We ran r2SCAN with HSE06 band edges on a Sn_{Bi} center in YBiO3 (Pnma) and found that its transition level above valence band (+1/-1) is 2.00 eV and its transition level below conduction band (+1/-1) is 1.94 eV. We ran r2SCAN+rVV10 with HSE06 band edges on Sn on Ga's site in wurtzite GaSb (P63mc) and found that its transition level above valence band (+1/0) is 0.73 eV and its transition level below conduction band (+1/0) is 0.01 eV. We ran DD-RSH-CAM on interstitial H in Mg3ZnSe4 (P-43m) and found that its transition level above valence band (+1/-1) is 2.53 eV and its transition level below conduction band (+1/-1) is 1.58 eV. When a Sn_{In} center in AgIn(SO4)2 (C2/m) is calculated with DD-RSH-CAM, the transition level above valence band (+1/-1) is 4.53 eV and the transition level below conduction band (+1/-1) is 2.55 eV. When K on Ba's site in alpha-BaZn2As2 (Pnma) is calculated with DD-RSH-CAM, the transition level above valence band (0/-1) is 0.00 eV and the transition level below conduction band (0/-1) is 0.75 eV. When a Li_{Sr} center in SrY2S4 (Cmcm) is calculated with DD-RSH-CAM, the transition level above valence band (+1/-1) is 1.18 eV and the transition level below conduction band (+1/-1) is 1.55 eV. We ran HSE06 on a Cu_{i} center in gamma-tungstic oxide and found that its transition level above valence band (+3/+2) is 0.43 eV, its transition level below conduction band (+3/+2) is 2.47 eV, its transition level above valence band (+2/+1) is 2.45 eV, its transition level below conduction band (+2/+1) is 0.45 eV, its transition level above valence band (+1/0) is 2.90 eV and its transition level below conduction band (+1/0) is 0.00 eV. When a Cl_{O} center in BaTe2O6 (Cmcm) (site 4c at 0 0.73 0.25) is calculated with DD-RSH-CAM, the transition level above valence band (+1/-1) is 3.45 eV and the transition level below conduction band (+1/-1) is 1.09 eV. We ran HSE06 on a v_{O} center in Hf3GeO8 (I-42m) (site 8i at 0.21 0.21 0.41) and found that its transition level above valence band (+2/0) is 3.00 eV and its transition level below conduction band (+2/0) is 3.39 eV. We ran HSE06 on an O_{Cl} center in AgAuCl4 (silver tetrachloroaurate) (C2/c) (site 8f at 0.12 0.02 0.41) and found that its transition level above valence band (0/-1) is 1.54 eV and its transition level below conduction band (0/-1) is 0.23 eV. We ran DD-RSH-CAM on a v_{O} center in BaBPO5 (barium borophosphate) (P3_221) (site 3b at 0.96 0 1/6) (remark: further charges may be stable) and found that its transition level above valence band (+2/0) is 5.53 eV and its transition level below conduction band (+2/0) is 4.45 eV. When a Br_{Te} center in InGeTe3 (P-31m) is calculated with HSE06 (remark: further charges may be stable), the transition level above valence band (+1/-1) is 0.98 eV and the transition level below conduction band (+1/-1) is 0.07 eV. When F on O's site in Li2HPO3·H2O (P21/c) (site 4e at 0.26 0.14 0.25) is calculated with DD-RSH-CAM, the transition level above valence band (+1/-1) is 5.95 eV and the transition level below conduction band (+1/-1) is 4.90 eV. We ran HSE06 on a v_{O} center in Ge2SiO6 (C2/c) (site 8f at 0.25 0.05 0.71) (remark: further charges may be stable) and found that its transition level above valence band (+2/0) is 1.63 eV and its transition level below conduction band (+2/0) is 4.27 eV. When a v_{Te} center in Cd4TeSeS2 (I-42m) is calculated with DD-RSH-CAM (remark: further charges may be stable), the transition level above valence band (+2/0) is 1.36 eV and the transition level below conduction band (+2/0) is 0.67 eV. When a Li_{Zn} center in MgZnO2 (R-3m) is calculated with r2SCAN with HSE06 band edges (remark: further charges may be stable), the transition level above valence band (0/-1) is 0.78 eV and the transition level below conduction band (0/-1) is 3.69 eV. When a Li_{Mg} center in Mg2V2O7 (magnesium pyrovanadate) (P-1) (site 2i at 0.01 0.29 0.08) is calculated with HSE06 (remark: further charges may be stable), the transition level above valence band (+3/+2) is 0.38 eV, the transition level below conduction band (+3/+2) is 4.14 eV, the transition level above valence band (+2/-1) is 1.29 eV and the transition level below conduction band (+2/-1) is 3.22 eV. When a v_{Ti} center in Ba2TiO4 (barium orthotitanate) (P2_1/c) is calculated with r2SCAN with HSE06 band edges (remark: further charges may be stable), the transition level above valence band (+3/+2) is 0.79 eV, the transition level below conduction band (+3/+2) is 4.94 eV, the transition level above valence band (+2/+1) is 1.54 eV, the transition level below conduction band (+2/+1) is 4.19 eV, the transition level above valence band (+1/0) is 1.99 eV and the transition level below conduction band (+1/0) is 3.74 eV. When a v_{O} center in Rb4ThMo4O16 (C2/c) (site 8f at 0.18 0.29 0.08) is calculated with r2SCAN with HSE06 band edges (remark: further charges may be stable), the transition level above valence band (+2/+1) is 3.10 eV, the transition level below conduction band (+2/+1) is 2.04 eV and the transition level above valence band (+1/0) is 4.14 eV. When the Ge_{Ga}-Sn_{Ga} complex in GaN (gallium(III) nitride) is calculated with HSE06 (remark: at or just beyond a band edge in HSE06), the transition level above valence band (+2/0) is 3.30 eV and the transition level below conduction band (+2/0) is -0.10 eV. We ran DD-RSH-CAM on Li on Rb's site in RbLiHfS3 (Cmcm) (remark: further charges may be stable) and found that its transition level above valence band (+2/0) is 0.42 eV and its transition level below conduction band (+2/0) is 2.70 eV. We ran r2SCAN with HSE06 band edges on a Mo_{V} center in indium vanadate-V (remark: further charges may be stable) and found that its transition level above valence band (+1/0) is 2.71 eV. We ran r2SCAN+rVV10 with HSE06 band edges on a Sb_{i} center in Al2SbAs (I-42d) (remark: further charges may be stable) and found that its transition level above valence band (+3/+1) is 0.26 eV and its transition level below conduction band (+3/+1) is 1.57 eV. When a F_{S} center in chalcostibite copper antimony disulfide (Pnma) (site 4c at 0.38 0.25 0.6) is calculated with HSE06 (remark: further charges may be stable), the transition level above valence band (+1/-1) is 1.04 eV and the transition level below conduction band (+1/-1) is 0.58 eV.